Computed values

At the PBEsol level, tetragonal In<sub>4</sub>MnPd<sub>5</sub> in P4/mmm (remark: not the ground state) shows a unit cell volume of 165.5 Å³ and a number of formula units Z of 1.
At the r2SCAN0 level, V2AlC MAX phase in P63/mmc shows a cell volume V of 92.00 Å³, a number of atoms in the cell of 8 and a volume per atom of 11.50 Å³.
According to r²SCAN, tetragonal RbScO<sub>2</sub> in I-42d has a cell volume of 304.2 Å³, a number of formula units Z of 4 and a volume per atom of 19.01 Å³.
According to r²SCAN, PtAl7 in P2/m has a unit cell volume (Z = 1) of 123.4 Å³.
According to PBEsol, InSn in Pm-3m has a unit cell volume (Z = 1) of 51.81 Å³.
According to PBEsol, hexagonal Ni<sub>2</sub>Sn<sub>3</sub> in P6<sub>3</sub>/mmc has a unit cell volume (10 atoms) of 184.1 Å³.
According to PET-OMAD-S (machine-learned potential), cubic Hf<sub>4</sub>CN<sub>3</sub> in Pm-3m has a unit cell volume (8 atoms) of 92.55 Å³ and a volume per atom of 11.57 Å³.
According to PBE, cubic B<sub>4</sub>SbP<sub>3</sub> in P-43m has a unit-cell volume (Z = 1) of 105.9 Å³.
At the PBEsol level, orthorhombic K<sub>2</sub>AgVS<sub>4</sub> in Fddd shows a conventional cell volume of 1601 Å³ and a number of atoms in the cell of 64.
According to r²SCAN, YMg2 in Fd-3m has a volume of the conventional unit cell (Z = 8) of 622.6 Å³ and a volume per atom of 25.94 Å³.
According to r²SCAN, monoclinic Pt<sub>8</sub>GeSi<sub>7</sub> in Pm has a unit cell volume (16 atoms) of 244.4 Å³.
According to SOGGA, monoclinic PdCu<sub>2</sub> in C2/m has a unit cell volume (Z = 4) of 148.5 Å³.
At the r2SCAN+U level, Ag3NiF6 in P21/c shows a volume of the unit cell of 267.6 Å³ and a number of atoms in the cell of 20.
According to r2SCAN+U, triclinic Fe<sub>32</sub>O<sub>35</sub> in P1 has a cell volume (67 atoms) of 702.8 Å³ and a volume per atom of 10.49 Å³.
At the PBEsol level, Mg3CdTi4N8 in P1 shows a volume of the unit cell of 202.1 Å³ and a number of formula units Z of 1.
According to r²SCAN, orthorhombic HfCoRuSi<sub>2</sub> in Cmme has a conventional cell volume of 284.6 Å³, a number of atoms in the cell of 20 and a volume per atom of 14.23 Å³.
At the HSE06 level, K2ZrTaO6 in Fm-3m shows a conventional cell volume of 543.7 Å³, a number of atoms in the cell of 40 and a volume per atom of 13.59 Å³.
According to r²SCAN, tetragonal NdPt<sub>2</sub>B<sub>2</sub>C in I4/mmm has a volume of the unit cell of 158.8 Å³ and a number of atoms in the cell of 12.
According to r2SCAN+rVV10, cubic BN in F-43m has a volume of the unit cell of 46.96 Å³, a number of formula units Z of 4 and a volume per atom of 5.870 Å³.
According to LDA, orthorhombic Ga<sub>4</sub>NP<sub>2</sub>As in Pmm2 has a unit cell volume (8 atoms) of 142.7 Å³.
According to r²SCAN, tetragonal Ca<sub>2</sub>Mn<sub>5</sub>In<sub>3</sub> in I4/mmm has a unit cell volume of 444.0 Å³ and a number of atoms in the cell of 20.
According to r2SCAN+D3(BJ), chalcopyrite CdSnP<sub>2</sub> in I-42d has a unit cell volume (16 atoms) of 402.1 Å³.
At the GFN1-xTB (tight binding) level, tetragonal Al<sub>2</sub>PAs in P-4m2 shows a volume of the unit cell of 85.79 Å³, a number of formula units Z of 1 and a volume per atom of 21.45 Å³.
According to LDA, rhombohedral CdZnS<sub>2</sub> in R3m has a conventional cell volume (hexagonal axes) of 514.3 Å³ and a number of atoms in the cell of 24.
According to PBEsol, tetragonal Mg<sub>4</sub>In<sub>3</sub>Ge in P4/mmm has a unit cell volume (Z = 1) of 170.4 Å³.
At the r²SCAN level, rock-salt MgSe in Fm-3m shows a volume of the unit cell (Z = 4) of 163.8 Å³ and a volume per atom of 20.48 Å³.
At the MACE-MPA-0 (machine-learned potential) level, tetragonal CaAl<sub>2</sub>HfO<sub>6</sub> in I-42m shows a cell volume V (Z = 2) of 200.4 Å³.
At the PBEsol level, tetragonal Sn<sub>4</sub>BiTe<sub>5</sub> in I4/m shows a unit-cell volume of 627.8 Å³ and a number of atoms in the cell of 20.
According to r2SCAN+rVV10, monoclinic Hg<sub>4</sub>O<sub>2</sub>BrF in C2 has a volume of the conventional unit cell (Z = 4) of 633.0 Å³.
According to PET-OMat-S (machine-learned potential), tetragonal MgFe<sub>2</sub>B<sub>2</sub> in I4/mmm (remark: not the ground state) has a volume of the conventional unit cell of 99.81 Å³, a number of atoms in the cell of 10 and a volume per atom of 9.981 Å³.
According to PBEsol, monoclinic WAs<sub>2</sub> in C2/m has a unit cell volume of 200.8 Å³ and a number of formula units Z of 4.
According to PBEsol, trigonal Mo<sub>4</sub>Co<sub>3</sub>Ni<sub>3</sub> in P3m1 has a unit cell volume of 126.2 Å³ and a number of atoms in the cell of 10.